With DFT-r2SCAN, we obtain for Zn5Fe5GaGeS16 [P1] a maximum local moment m_max of 3.73 μB and a saturation magnetization of 0.49 T.
Calculations on V2Fe4SnGe [P4/mmm] with DFT-r2SCAN yield a maximum local moment m_max of 2.03 μB, a saturation magnetization of 0.00 T and a magnitude of the spin polarization at the Fermi level of 0.00 %.
With DFT-r2SCAN, we obtain for Li8CrO6 [P63cm] (remark: the magnetic order is undecided) a maximum local moment m_max of 1.48 μB, a saturation magnetization of 0.00 T and an energy advantage of parallel spin alignment over the best alternative arrangement of 0.0 meV per magnetic atom.
Calculations on VRu3Ge2 [P4/nmm] with DFT-r2SCAN (remark: the magnetic order is undecided) yield a maximum local moment m_max of 1.01 μB, a saturation magnetization of 0.00 T, a magnitude of the spin polarization at the Fermi level of 0.00 % and an energy advantage of parallel spin alignment over the best alternative arrangement of -2 meV per magnetic atom.
Calculations on vanadium monoxide (VO) [Pmmn] with DFT-r2SCAN yield a maximum local moment m_max of 2.05 μB, a saturation magnetization of 0.00 T and an energy advantage of parallel spin alignment over the best alternative arrangement of -455 meV per magnetic atom.
Calculations on Na2BaCoO4 [I-42m] with r2SCAN+U yield a maximum local moment m_max of 3.02 μB, a saturation magnetization of 0.49 T and an energy advantage of parallel spin alignment over the best alternative arrangement of 10 meV per magnetic atom.
With DFT-r2SCAN, we obtain for InMo3N5 [Pmm2] a maximum local moment m_max of 0.16 μB, a saturation magnetization of 0.01 T, a magnitude of the spin polarization at the Fermi level of 24 % and an energy advantage of parallel spin alignment over the best alternative arrangement of -5 meV per magnetic atom.
With DFT-r2SCAN, we obtain for Li3MnGa4 [I4/mmm] a maximum local moment m_max of 3.59 μB, a saturation magnetization of 0.00 T, a magnitude of the spin polarization at the Fermi level of 0.00 % and an energy advantage of parallel spin alignment over the best alternative arrangement of -31 meV per magnetic atom.
With DFT-r2SCAN, we obtain for UPdGe [Pnma] a maximum local moment m_max of 2.38 μB, a saturation magnetization of 0.00 T, a magnitude of the spin polarization at the Fermi level of 0.00 % and an energy advantage of parallel spin alignment over the best alternative arrangement of -56 meV per magnetic atom.
Calculations on Nb3InBi [P-6m2] with r2SCAN+rVV10 yield a maximum local moment m_max of 0.20 μB, a saturation magnetization of 0.08 T, a magnitude of the spin polarization at the Fermi level of 21 % and an energy advantage of parallel spin alignment over the best alternative arrangement of 6 meV per magnetic atom.
Calculations on Al31VTe18S30 [P1] with DFT-r2SCAN (remark: the magnetic order is undecided) yield a maximum local moment m_max of 1.79 μB, a saturation magnetization of 0.01 T and an energy advantage of parallel spin alignment over the best alternative arrangement of 0.0 meV per magnetic atom.
With r2SCAN+rVV10, we obtain for Sc4BiS2 [Pnma] (remark: the magnetic order is undecided) a maximum local moment m_max of 0.09 μB, a saturation magnetization of 0.04 T and a magnitude of the spin polarization at the Fermi level of 21 %.